compound & symmetry & case & functional & E_form [eV per atom] \\
\hline
Cs2CeAg2Se4 & C2/m & - & r2SCAN+rVV10 & -1.27 \\
CrFeSi2 & P2_1 & - & DFT-r2SCAN & -0.21 \\
Ti3AuAl2 & P4/mmm & - & optPBE-vdW & -0.42 \\
Rh3HgPbS2 & R-3m & - & DFT-r2SCAN & -0.39 \\
K2MgHf2Te6 & C2/m & - & r2SCAN+rVV10 & -1.09 \\
CaMgSn2S4 & R-3m & - & r2SCAN+rVV10 & -1.19 \\
SnSTe & Pm & Pm order with 63% unlike pairs & r2SCAN+rVV10 & -0.32 \\
CsZr12Si12Te7Se5I & Amm2 & - & r2SCAN+rVV10 & -1.07 \\
Y3Sc2Al3O12 garnet & - & - & r2SCAN0 & -3.79 \\
Ca2Bi2TeSe3Br2 & Cm & - & PET-OMat-S+D3(BJ) (machine-learned potential) & -1.21 \\
C20H23N3O7 & P1 & - & r2SCAN+rVV10 & -0.35 \\
CaSc3N & Pm-3m & - & DFT-HSE06 & -0.43 \\